Computed values

Compound, Method, Remark, Result
amorphous Si71H29 at 2.056 g/cm³, r2SCAN+rVV10, a learned potential made the glass, harmonic specific heat at 500 K 0.999 J/g·K; harmonic specific heat at 600 K 1.04 J/g·K
melt-quenched amorphous Sn0.34Ga0.28Zn0.26Si0.12O1.6, r2SCAN+rVV10, a learned potential made the glass, harmonic specific heat at 500 K 0.539 J/g·K; harmonic specific heat at 600 K 0.559 J/g·K
melt-quenched amorphous As0.13Te0.63Se0.24, r2SCAN+rVV10, a learned potential made the glass, harmonic specific heat at 100 K 0.185 J/g·K; harmonic specific heat at 150 K 0.206 J/g·K; harmonic specific heat at 200 K 0.215 J/g·K; harmonic specific heat at 250 K 0.220 J/g·K; harmonic specific heat at 300 K 0.222 J/g·K; harmonic specific heat at 400 K 0.225 J/g·K
melt-quenched amorphous In0.52Sn0.28Zn0.2O1.54, r2SCAN+rVV10, a learned potential made the glass, harmonic specific heat at 100 K 0.172 J/g·K; harmonic specific heat at 150 K 0.248 J/g·K; harmonic specific heat at 200 K 0.307 J/g·K; harmonic specific heat at 250 K 0.350 J/g·K; harmonic specific heat at 300 K 0.381 J/g·K; harmonic specific heat at 400 K 0.419 J/g·K
melt-quenched amorphous Ga0.65Al0.29Sn0.06O1.53, r2SCAN+rVV10, a learned potential made the glass, harmonic specific heat at 100 K 0.196 J/g·K; harmonic specific heat at 150 K 0.309 J/g·K; harmonic specific heat at 200 K 0.402 J/g·K; harmonic specific heat at 250 K 0.475 J/g·K; harmonic specific heat at 300 K 0.531 J/g·K; harmonic specific heat at 400 K 0.604 J/g·K
melt-quenched amorphous In0.94Zn0.06O1.47, r2SCAN+rVV10, a learned potential made the glass, harmonic specific heat at 100 K 0.168 J/g·K; harmonic specific heat at 150 K 0.242 J/g·K; harmonic specific heat at 200 K 0.297 J/g·K; harmonic specific heat at 250 K 0.337 J/g·K; harmonic specific heat at 300 K 0.364 J/g·K; harmonic specific heat at 400 K 0.398 J/g·K
amorphous Si69Mg31 oxynitride with 50% N, r2SCAN+rVV10, a learned potential made the glass, harmonic specific heat at 100 K 0.223 J/g·K; harmonic specific heat at 150 K 0.389 J/g·K; harmonic specific heat at 200 K 0.534 J/g·K; harmonic specific heat at 250 K 0.655 J/g·K; harmonic specific heat at 300 K 0.755 J/g·K; harmonic specific heat at 400 K 0.900 J/g·K
melt-quenched amorphous Al0.7Mg0.3O1.35, r2SCAN+rVV10, a learned potential made the glass, harmonic specific heat at 500 K 1.03 J/g·K; harmonic specific heat at 600 K 1.09 J/g·K